First-principles data

monoclinic Ba2 Ge1 Se2 Te2 [P2_1/m, monoclinic] (300 K) was studied in r2SCAN+rVV10, where its lattice thermal conductivity within one 100 nm grain (a) equals 0.62 W/(m K), its lattice thermal conductivity within one 100 nm grain (b) equals 0.82 W/(m K) and its lattice thermal conductivity within one 100 nm grain (c) equals 0.72 W/(m K).